DFT results

compound	space group	case	method	result
CsSbTe2	No. 14	-	r2SCAN+rVV10	volume 41 Å³ per atom
SrThN2	R-3m	-	hybrid DFT (HSE06)	computed least direct gap 1.90 eV; computed band gap with spin-orbit coupling 1.57 eV; computed least direct gap with spin-orbit coupling 1.57 eV
ordered AgAlTe1.5Se0.5	No. 5	mobile electrons	r2SCAN+SOC	Seebeck coefficient at 300 K (doping 1e+18 per cm³) -257 μV/K; Seebeck coefficient at 300 K (doping 1e+19 per cm³) -96 μV/K; Seebeck coefficient at 300 K (doping 1e+20 per cm³) -27 μV/K
ordered CdSe0.5S0.5	No. 156	indium-on-cadmium substitution (In(Cd)), growth environment in which the defect forms most readily, lattice site 1b (1/3, 2/3, 0.48)	r2SCAN+rVV10 with HSE06 band edges	formation energy with Fermi level in mid gap -0.51 eV
La2HfPt3Ge4	No. 115	-	DFT (r2SCAN)	formation energy -1.0 eV per atom
CuGa2PSeS	No. 20	-	DFT-PBEsol	mean electron effective mass 0.08 electron masses
Ca2MgPt2	Immm	(011) surface, ending in half a plane of Mg over Pt	DFT (r2SCAN)	outer atoms move out from slab middle (Mg) 0.04 Å
CeU2Se6	No. 12	-	r2SCAN+rVV10	volume 31 Å³ per atom
Nb2GaC	No. 166	using the V2GaC cell parameters	DFT (r2SCAN)	density of states within about 0.2 eV of the Fermi level 0.349 states/eV per atom; mean Fermi velocity 6.286 10⁵ m/s
Bi14Mo5O36	No. 5	-	DFT (r2SCAN)	elastic constant (C44) 40.5 GPa; elastic constant (C55) 36.7 GPa; elastic constant (C66) 21.7 GPa; elastic constant (C15) 7.0 GPa; elastic constant (C25) 2.7 GPa; elastic constant (C35) 2.2 GPa
Cu3MgV4O14	No. 1	-	r2SCAN shifted to the HSE06 gap	refractive index at 589 nm (at 45° from a) 1.94; refractive index at 589 nm (at 43° from b) 2.15; refractive index at 589 nm (at 31° from c) 2.16
CeAl2CmO6	Imm2	-	hybrid DFT (HSE06)	sizes of the largest moments within atomic spheres (Cm) 6.48 μB; sizes of the largest moments within atomic spheres (Ce) 0.94 μB